## Zr4SbAsP2 (P-6m2, hexagonal)
r2SCAN results
unit cell volume: 163.0 Å³
number of atoms in the cell: 8